LaYIrO5 (space group C2/m)
functional: HSE06
volume of the conventional unit cell: 899.8 Å³
number of atoms in the cell: 64
volume per atom: 14.06 Å³

indium sulfide (space group P2_1/m)
functional: PBEsol
volume of the conventional unit cell: 230.1 Å³
number of atoms in the cell: 10

AgCu (space group P4/nmm)
functional: PBEsol
volume of the conventional unit cell (Z = 2): 56.15 Å³

InSc3O6 (space group Cm)
functional: PBE
volume of the conventional unit cell (20 atoms): 254.0 Å³

Sr3InN (space group Pm-3m)
functional: r2SCAN
volume of the conventional unit cell: 147.7 Å³
number of atoms in the cell: 5

PdTe2Se (space group P-1)
functional: r2SCAN+rVV10
volume of the conventional unit cell (8 atoms): 220.6 Å³

Hg2Sn2BiAs3 (space group C2)
functional: r2SCAN
volume of the conventional unit cell (Z = 2): 488.1 Å³

Zr2S (space group Cmcm)
functional: r2SCAN
volume of the conventional unit cell: 245.2 Å³
number of formula units Z: 4

Th2UTe6 (space group Immm)
functional: PBE
volume of the conventional unit cell (Z = 2): 586.6 Å³

Zr3W2 (space group I4/mmm)
functional: r2SCAN+SOC
volume of the conventional unit cell: 197.9 Å³
number of formula units Z: 2

Hf2ZrGe2 (space group P4/mbm)
functional: r2SCAN
volume of the conventional unit cell: 189.5 Å³
number of formula units Z: 2

In4AlBP4As2 (space group P1)
functional: PBEsol
volume of the conventional unit cell (Z = 1): 269.1 Å³

Nb3W3Mo2 (space group Cmm2)
functional: LDA
volume of the conventional unit cell (Z = 2): 254.1 Å³

B27 iron monoboride
functional: r2SCAN
remark: doubtful
volume of the conventional unit cell (Z = 4): 65.32 Å³
volume per atom: 8.165 Å³

Mn6As2Te3 (space group Cmme)
functional: r2SCAN+rVV10
volume of the conventional unit cell (Z = 4): 1073 Å³

Zr4CdGa (space group I422)
functional: HSE06
volume of the conventional unit cell: 257.4 Å³
number of atoms in the cell: 12

NaCeMo2O8 (space group I-4)
functional: r2SCAN+U
volume of the conventional unit cell: 325.4 Å³
number of atoms in the cell: 24

PdAg2 (space group Pnma)
functional: SevenNet-l3i5 (machine-learned potential)
volume of the conventional unit cell (12 atoms): 207.2 Å³

Ag2CdSnTe4 (space group I-4)
functional: r2SCAN
volume of the conventional unit cell: 543.8 Å³
number of atoms in the cell: 16
volume per atom: 33.99 Å³

hexagonal close-packed rubidium
functional: SevenNet-0 (machine-learned potential)
remark: doubtful: the result may have an error that comes from the set-up or the analysis
volume of the conventional unit cell: 182.3 Å³
number of atoms in the cell: 2

HfScCu (space group P4/mmm)
functional: HSE12+SOC
volume of the conventional unit cell: 116.2 Å³
number of atoms in the cell: 6
volume per atom: 19.37 Å³

YInTiO5 (space group Pbam)
functional: r2SCAN
volume of the conventional unit cell (32 atoms): 395.8 Å³
volume per atom: 12.37 Å³

Fe3Co2Pt4Ni (space group Pmm2)
functional: EAM (force field)
volume of the conventional unit cell: 124.7 Å³
number of formula units Z: 1
volume per atom: 12.47 Å³

Tl2SCl6 (space group Fm-3m)
functional: LC-ωPBE
volume of the conventional unit cell (Z = 4): 959.8 Å³

TlPd2O4 (space group I4_1/a)
functional: r2SCAN
volume of the conventional unit cell: 336.8 Å³
number of atoms in the cell: 28

Cu7Sn (space group Fm-3m)
functional: GFN1-xTB (tight binding)
volume of the conventional unit cell (Z = 4): 448.1 Å³

SiGe (space group Imm2)
functional: PBE
volume of the conventional unit cell: 263.2 Å³
number of formula units Z: 6

La3Zn2CdGa9 (space group F222)
functional: r2SCAN
volume of the conventional unit cell (60 atoms): 1218 Å³

Ga8CrTa7F48 (space group P1)
functional: r2SCAN
volume of the conventional unit cell (64 atoms): 989.4 Å³

TiCo2NiAl2 (space group Amm2)
functional: r2SCAN
volume of the conventional unit cell: 143.7 Å³
number of atoms in the cell: 12

Sr3BN3 (space group P4/mmm)
functional: PET-MAD-S 1.6 (machine-learned potential)
volume of the conventional unit cell (Z = 1): 122.9 Å³

Hf4VCr2N7 (space group C2/m)
functional: MACE-MPA-0 (machine-learned potential)
volume of the conventional unit cell: 295.2 Å³
number of formula units Z: 2